* AuNi2Ti in Pmmn: r2SCAN bare intraband plasma frequency ħω_p 3.76 eV, lowest of the three principal unscreened plasma energies 3.05 eV, energy of the lowest plasmon mode 12.42 eV, percentage of solar radiation absorbed by an opaque slab 41 %, luminous transmittance of a 10 nm thick film 15 %, width of the hyperbolic frequency range 0.00 eV
* Rh4Zn3Sb in I4/mmm, (100) surface, 8.6 Å film: HSE06 calculated band-gap energy 0.00 eV
* Ga3Cu4La2Si in P-4m2: r2SCAN interband imaginary permittivity ε″ at 3 eV 9.3, interband imaginary permittivity ε″ at 5 eV 8.0
* URb2Te4 in I4/mmm: r²SCAN+rVV10 number of 4p electrons per rubidium atom in filled states 6.0, Rb 4p-band center vs. E_F (occupied states) -11.32 eV, number of 6d electrons per uranium atom in filled states 3.0, number of 5f electrons per uranium atom in filled states 2.9, U 5f-band center vs. E_F (occupied states) -1.07 eV, number of 5s electrons per tellurium atom in filled states 1.7
* AlIn3N4 in P-43m, under biaxial strain of +1% in the (001) plane: r²SCAN+rVV10 calculated minimum direct band gap 0.820 eV
* double perovskite RuTmBa2O6: r2SCAN (remark: without LO-TO splitting) ω_max(Γ) 775 cm^-1
* PtV2C in P63/mmc: r²SCAN+DMFT at 600 K with a fixed double counting, paramagnetic DMFT-calculated electronic gap of the paramagnet 0.0 eV, m*/m_band (DMFT) 1.16, instantaneous local moment (DFT+DMFT) 1.759 μ_B, long-time local moment from DMFT 0.11 μ_B
* Cu2ZnSiSe4 in I-4, temperature: 300, mass of: Zn, mass: 114.8: Boltzmann equation in r²SCAN, with Zn's mass set to 114.8 wave-like tunneling fraction of the lattice thermal conductivity at room temperature from the Boltzmann transport equation in r2SCAN with the mass of one element altered 2.47 %, Γ_4ph/Γ_total of heat-carrying phonons at room temperature (r2SCAN, BTE, mass of one element changed) 12.4 %, phonon MFP at 50% κ_L accumulation at room temperature from the r2SCAN BTE with the atomic mass of one element modified 178.8 nm, lattice thermal conductivity along the a axis at room temperature from the Boltzmann transport equation in r2SCAN with the atomic mass of one element changed 4.73 W m⁻¹ K⁻¹, r2SCAN lattice thermal conductivity κ_lat in the b direction at room temperature from the Boltzmann transport equation with one element's mass altered 4.73 W m⁻¹ K⁻¹, r²SCAN Boltzmann transport lattice thermal conductivity κ_lat along c at room temperature with an artificial mass for one element 4.84 W m⁻¹ K⁻¹
* VTiO4 in Pm: r²SCAN+U E_f -2.85 eV/atom
* Ga3CuPr in I4mm: r2SCAN wavelength of the dip in reflectivity 700 nm, reflectance at the dip minimum 55 %
* SnMgP2O7 in P21/c: r2SCAN density-of-states mass of conduction electrons 2.5 m₀, effective density of states at the conduction band edge at room temperature 1e+20 cm⁻³, E_CB2 − E_CB1 0.11 eV, hole effective mass 5.3 m₀, m_h* (DOS) 6.9 m₀, effective density of states at the valence band edge at room temperature 4.5e+20 cm⁻³
* GaLa5Se8 in I-4, free holes: r²SCAN with spin–orbit coupling Seebeck coefficient S at T = 600 K and doping concentration 1e+18 cm⁻³ 636 μV/K, Seebeck coefficient S at T = 600 K and doping concentration 1e+19 cm⁻³ 438 μV/K, Seebeck coefficient S at T = 600 K and doping concentration 1e+20 cm⁻³ 243 μV/K, Seebeck coefficient S at T = 600 K and doping concentration 1e+21 cm⁻³ 69 μV/K
* NiRa2F6 in I4/mmm: r²SCAN+U energy separation to the next valence band of the same spin 0.00 eV
* Tl3BSe3 in P21/m: r²SCAN+rVV10 with HSE06 band edges n-type pinning energy below the conduction band minimum 0.39 eV
* Sn2Cd2SbP3 in C2, C substituting for P (C(P)), 2b site (0, 0.77, 0.5), under growth conditions most favorable to the defect: r²SCAN+rVV10 with HSE06 band edges midgap formation energy 2.70 eV
* LaH3 in Fm-3m: r2SCAN elastic constant C11 88.6 GPa, elastic constant C12 77.5 GPa, elastic constant C44 85.5 GPa
* WO5Te in Cc: r2SCAN incompressibility 51 GPa
* AlRhLa in Pnma: r2SCAN E_f -0.86 eV/atom
* RbOH·H2O in Cmc21, N substituting for O (N(O)), 4a position with (x, y, z) = (0, 0.47, 0.1): r²SCAN with HSE06 band edges transition level ε(+1/0) measured from the VBM 1.53 eV, donor ionization energy (+1/0) 4.61 eV, acceptor ionization energy (0/-1) 2.25 eV, transition level ε(0/-1) measured down from the CBM 3.88 eV
* NbNaSe2 in P63/mmc: r²SCAN's bands fitted to HSE06's (with spin-orbit coupling) E_CBM − E_VBM of the bands used (HSE06+SOC) 0.99 eV
* Be2ZnSi3N6 in Cm: HSE06 HSE06 bulk modulus 229 GPa, G_HSE06 158 GPa, elastic modulus E at the HSE06 level 385 GPa
* Fe2O4B warwickite in P21/c: r²SCAN+U elastic constant C46 0.0 GPa
* CuLiO in I4/mmm, H at an interstitial site (H(i)): r²SCAN with HSE06 band edges transition level ε(+1/0) measured from the VBM 0.63 eV, donor ionization energy (+1/0) 1.67 eV, acceptor ionization energy (0/-1) 1.61 eV, transition level ε(0/-1) measured down from the CBM 0.69 eV
* C24H24Cl2CuN8O10 in P-1: r²SCAN with spin–orbit coupling orbital moment per Cu atom for M ∥ [−0.59 −0.69 1] 0.022 μ_B, orbital moment per Cu atom for M ∥ [−0.64 1 0.17] 0.025 μ_B